| formula | symmetry | method | result |
|---|---|---|---|
| Ca6Ni2Sn | Immm | r²SCAN | average QTAIM atomic volume of Ca 17.9 Å3; average QTAIM atomic volume of Ni 34.4 Å3; average QTAIM atomic volume of Sn 59.8 Å3 |
| IrAg2Zn8 | Immm, No. 71 | r²SCAN | average QTAIM atomic volume of Ir 20.5 Å3; average QTAIM atomic volume of Ag 18.1 Å3; average QTAIM atomic volume of Zn 13.3 Å3 |
| ordered ScPtGe0.5Si1.5 | Cm, No. 8 | r²SCAN | average QTAIM atomic volume of Sc 10.8 Å3; average QTAIM atomic volume of Pt 22.9 Å3; average QTAIM atomic volume of Ge 18.4 Å3; average QTAIM atomic volume of Si 15.0 Å3 |
| La2NiRh3Ge4 | P-4m2, No. 115 | r²SCAN | average QTAIM atomic volume of La 20.8 Å3; average QTAIM atomic volume of Ni 14.8 Å3; average QTAIM atomic volume of Rh 20.0 Å3; average QTAIM atomic volume of Ge 16.9 Å3 |
| Cs2SeBr4Cl2 | I4/mmm, No. 139 | r2SCAN+rVV10 | average QTAIM atomic volume of Cs 36.2 Å3; average QTAIM atomic volume of Se 15.0 Å3; average QTAIM atomic volume of Br 35.6 Å3; average QTAIM atomic volume of Cl 31.3 Å3 |
| Fr6IBr5 | C2/m, No. 12 | r2SCAN+rVV10 | average QTAIM atomic volume of Fr 46.6 Å3; average QTAIM atomic volume of I 61.4 Å3; average QTAIM atomic volume of Br 49.0 Å3 |
| Fe2AlB2 MAB phase | - | r²SCAN | average QTAIM atomic volume of Fe 11.5 Å3; average QTAIM atomic volume of Al 6.0 Å3; average QTAIM atomic volume of B 8.2 Å3 |
| CaGdGa3O7 | Cmm2, No. 35 | r²SCAN | average QTAIM atomic volume of Ca 12.9 Å3; average QTAIM atomic volume of Gd 15.2 Å3; average QTAIM atomic volume of Ga 8.8 Å3; average QTAIM atomic volume of O 15.2 Å3 |
| LaAg5Al7 | Imm2 | r²SCAN | average QTAIM atomic volume of La 22.6 Å3; average QTAIM atomic volume of Ag 21.6 Å3; average QTAIM atomic volume of Al 14.7 Å3 |
| Na2UHf2Te6 | C2/m | r2SCAN+rVV10 | average QTAIM atomic volume of Na 9.9 Å3; average QTAIM atomic volume of U 23.4 Å3; average QTAIM atomic volume of Hf 15.6 Å3; average QTAIM atomic volume of Te 44.2 Å3 |
| HfPd5Al4 | P4/mmm, No. 123 | r²SCAN | average QTAIM atomic volume of Hf 14.7 Å3; average QTAIM atomic volume of Pd 21.6 Å3; average QTAIM atomic volume of Al 6.6 Å3 |
| LaIr3B2 | P6/mmm, No. 191 | r²SCAN | average QTAIM atomic volume of La 17.7 Å3; average QTAIM atomic volume of Ir 17.1 Å3; average QTAIM atomic volume of B 7.2 Å3 |
| Nb | P6_3/mmc, No. 194 | r²SCAN | average QTAIM atomic volume of Nb 18.7 Å3 |
| Tl2PbRh2O6 | C2/m, No. 12 | r²SCAN | average QTAIM atomic volume of Tl 26.1 Å3; average QTAIM atomic volume of Pb 15.3 Å3; average QTAIM atomic volume of Rh 12.3 Å3; average QTAIM atomic volume of O 12.5 Å3 |
| Tl3I2Br | Immm | r2SCAN+rVV10 | average QTAIM atomic volume of Tl 33.5 Å3; average QTAIM atomic volume of I 49.6 Å3; average QTAIM atomic volume of Br 40.0 Å3 |
| Sr2Pd3CuGa4 | P-4m2, No. 115 | r²SCAN | average QTAIM atomic volume of Sr 18.4 Å3; average QTAIM atomic volume of Pd 23.8 Å3; average QTAIM atomic volume of Cu 17.5 Å3; average QTAIM atomic volume of Ga 17.8 Å3 |